Simulation summary

Y3Au2Zn3 (space group Cmcm) / r²SCAN / E_hull 52 meV atom⁻¹ / atomization energy per atom 3.59 eV atom⁻¹ / Fermi-level density of states 0.75 per eV per atom / γ_band 14.16 mJ/(mol K²) / crystallographic density D_x 8.35 g/cm³ / formation energy per atom including spin-orbit coupling -0.662 eV atom⁻¹
ScRhCu2 (space group I4/mmm) / r²SCAN / E_hull 69 meV atom⁻¹ / atomization energy per atom 4.78 eV atom⁻¹ / Fermi-level density of states 0.27 per eV per atom / γ_band 2.52 mJ/(mol K²) / crystallographic density D_x 8.20 g/cm³
SrWO4 (space group P2/c) / GGA-PBEsol / lowest zone-center optical phonon frequency (negative if imaginary) 69.16 1/cm / mean coefficient of linear thermal expansion at T = 300 K 14.34 ppm/K / mean Gruneisen parameter ⟨γ⟩ (300 K) 1.495 / C_p at 300 K 116.58 J/(mol K) / standard entropy at 298.15 K 132.60 J/(mol K); vs measured: SrWO4 (I41/a): heat capacity 125.5 J/(mol K) (298 K); SrWO4 (scheelite, I41/a): linear thermal expansion coefficient 13.21 10⁻⁶/K (along c, 303 K, X-ray powder diffraction); SrWO4 (tetragonal, I41/a): standard entropy 138 J/(mol K) (298 K)
EuRuGa (space group P4/nmm) / r²SCAN / E_hull 0.0 meV atom⁻¹ / atomization energy per atom 4.19 eV atom⁻¹ / Fermi-level density of states 1.11 per eV per atom / γ_band 7.83 mJ/(mol K²) / crystallographic density D_x 8.09 g/cm³
Ti3MoCN (space group Amm2) / PBEsol+DMFT / electronic heat capacity coefficient 9.108 mJ/(mol K²)
Rb2Tl2RhO6 (space group C2/m) / r²SCAN / E_hull 3 meV atom⁻¹ / atomization energy per atom 3.65 eV atom⁻¹ / Fermi-level density of states 0.30 per eV per atom / γ_band 7.8 mJ/(mol K²) / crystallographic density D_x 6.97 g/cm³ / formation energy per atom including spin-orbit coupling -1.070 eV atom⁻¹
NbWCo10 (space group P312), pressure: 4.5 GPa / PBEsol+DMFT / electronic heat capacity coefficient 83.98 mJ/(mol K²)
CoIn4Ni8 (space group C2/m) / PBEsol+DMFT / electronic heat capacity coefficient 71.54 mJ/(mol K²)
Sc4BiSbSe2 (space group P2/m) / r²SCAN / E_hull 47 meV atom⁻¹ / atomization energy per atom 4.62 eV atom⁻¹ / Fermi-level density of states 0.50 per eV per atom / γ_band 9.44 mJ/(mol K²) / crystallographic density D_x 5.98 g/cm³ / formation energy per atom including spin-orbit coupling -1.365 eV atom⁻¹
Y8GaGe3Se4 (space group R-3m) / r²SCAN+rVV10 / E_hull 62 meV atom⁻¹ / atomization energy per atom 5.36 eV atom⁻¹ / Fermi-level density of states 0.45 per eV per atom / γ_band 17.1 mJ/(mol K²) / crystallographic density D_x 5.52 g/cm³
Sc3Ni4Si4 (space group Immm) / r²SCAN / E_hull 63 meV atom⁻¹ / atomization energy per atom 5.29 eV atom⁻¹ / Fermi-level density of states 0.50 per eV per atom / γ_band 13.0 mJ/(mol K²) / crystallographic density D_x 5.03 g/cm³
TaW7 (space group P4/mmm) / r²SCAN / volume V at T = 300 K 16.19 A^3/atom / ρ(300 K) 18.82 g/cm³ / static bulk modulus 305 GPa / bulk modulus of elasticity at 0 K 303 GPa / bulk modulus of elasticity at 300 K 301 GPa / heat capacity C_p at 300 K 192.0 J/(mol K)
MgPd5Au6 (space group Immm) / r²SCAN / E_hull 2 meV atom⁻¹ / atomization energy per atom 3.82 eV atom⁻¹ / Fermi-level density of states 0.31 per eV per atom / γ_band 8.8 mJ/(mol K²) / crystallographic density D_x 14.79 g/cm³ / formation energy per atom including spin-orbit coupling -0.266 eV atom⁻¹
CuNiS2 (space group P-4m2) / r²SCAN / E_hull 32 meV atom⁻¹ / atomization energy per atom 3.98 eV atom⁻¹ / Fermi-level density of states 0.66 per eV per atom / γ_band 6.20 mJ/(mol K²) / crystallographic density D_x 4.60 g/cm³
ZrRuIr2 (space group P4/mmm) / PBEsol+DMFT / electronic heat capacity coefficient 11.528 mJ/(mol K²)
ε-Ni3N / r²SCAN / vibrational entropy at 50 K 5.2 J/(mol K) / vibrational entropy at 100 K 24.8 J/(mol K) / vibrational entropy at 200 K 65.2 J/(mol K) / vibrational entropy at 298 K 96.0 J/(mol K) / vibrational entropy at 600 K 158.8 J/(mol K) / vibrational entropy at 1000 K 208.4 J/(mol K)
FeAuSb4 (space group P21/c), (010)-oriented surface, 12.8 Å thick / PBEsol+DMFT / electronic heat capacity coefficient 9.000 mJ/(mol K²)
MgTe (space group F-43m) / r²SCAN+rVV10, quasi-harmonic to first order, at constant pressure, with the electrons' part, if any / C_P (r²SCAN, T = 300 K) 47.0 J/(mol K)
Co5Sb4 (space group I4/m) / PBEsol+DMFT / electronic heat capacity coefficient 41.787 mJ/(mol K²)
PrCuIn (space group P-62m) / r²SCAN / E_hull 0.0 meV atom⁻¹ / Fermi-level density of states 0.61 per eV per atom / γ_band 4.29 mJ/(mol K²) / crystallographic density D_x 7.74 g/cm³
Hf2Nb3Ge4 (space group P21/c) / r²SCAN / E_hull 0.0 meV atom⁻¹ / atomization energy per atom 5.97 eV atom⁻¹ / Fermi-level density of states 0.34 per eV per atom / γ_band 7.20 mJ/(mol K²) / crystallographic density D_x 9.87 g/cm³ / formation energy per atom including spin-orbit coupling -0.692 eV atom⁻¹
ZrSeI (space group Pmmn) / r²SCAN+rVV10 / E_hull 7 meV atom⁻¹ / atomization energy per atom 4.76 eV atom⁻¹ / Fermi-level density of states 0.38 per eV per atom / γ_band 2.73 mJ/(mol K²) / crystallographic density D_x 5.68 g/cm³ / formation energy per atom including spin-orbit coupling -1.370 eV atom⁻¹
Ca2AuIn (space group P4/mmm) / r²SCAN / E_hull 30 meV atom⁻¹ / atomization energy per atom 3.19 eV atom⁻¹ / Fermi-level density of states 0.57 per eV per atom / γ_band 5.40 mJ/(mol K²) / crystallographic density D_x 6.29 g/cm³ / formation energy per atom including spin-orbit coupling -0.694 eV atom⁻¹
PdSi2P3 (space group Imm2), on the lattice of NiSi2P3 / PBEsol+DMFT / electronic heat capacity coefficient 1.686 mJ/(mol K²)
gamma-AgI, element: Ag / r²SCAN+rVV10, harmonic, at constant volume / isochoric heat capacity at 298 K from r2SCAN harmonic lattice dynamics 49.2 J/(mol K); vs measured: heat capacity 54.4 J/(mol K) (zincblende, 300 K)
LaAsSe (space group Cmce) / r²SCAN+rVV10 / E_hull 20 meV atom⁻¹ / atomization energy per atom 5.12 eV atom⁻¹ / Fermi-level density of states 0.001 per eV per atom / γ_band 0.006 mJ/(mol K²) / crystallographic density D_x 6.37 g/cm³
Nb12NiGa3 (space group Pmmm) / r²SCAN / E_hull 48 meV atom⁻¹ / atomization energy per atom 5.84 eV atom⁻¹ / Fermi-level density of states 1.14 per eV per atom / γ_band 42.9 mJ/(mol K²) / crystallographic density D_x 8.46 g/cm³
B2AsP (space group Cm) / PET-OMAD-S (machine-learned potential) / mean coefficient of linear thermal expansion at T = 300 K 2.462 ppm/K / mean Gruneisen parameter ⟨γ⟩ (300 K) 0.516 / C_p at 300 K 65.28 J/(mol K) / standard entropy at 298.15 K 55.40 J/(mol K)
Sc5Co4Ir (space group P4/mmm) / r²SCAN / E_hull 15 meV atom⁻¹ / atomization energy per atom 5.08 eV atom⁻¹ / Fermi-level density of states 0.25 per eV per atom / γ_band 5.9 mJ/(mol K²) / crystallographic density D_x 6.91 g/cm³ / formation energy per atom including spin-orbit coupling -0.464 eV atom⁻¹
K3Cr11S18 (space group C2/m) / r²SCAN / heat capacity at 50 K and constant volume 118 J/(mol K) / heat capacity at 100 K and constant volume 352 J/(mol K) / heat capacity at 200 K and constant volume 618 J/(mol K) / heat capacity at 298 K and constant volume 707 J/(mol K) / heat capacity at 600 K and constant volume 774 J/(mol K) / heat capacity at 1000 K and constant volume 790 J/(mol K)
La5NiIn2 (space group Pbam) / r²SCAN / E_hull 38 meV atom⁻¹ / atomization energy per atom 4.05 eV atom⁻¹ / Fermi-level density of states 1.01 per eV per atom / γ_band 19.04 mJ/(mol K²) / crystallographic density D_x 6.47 g/cm³
Sc4FeRh3 (space group I4/mmm), (100)-oriented surface, 4.5 Å thick / PBEsol+DMFT / electronic heat capacity coefficient 84.96 mJ/(mol K²)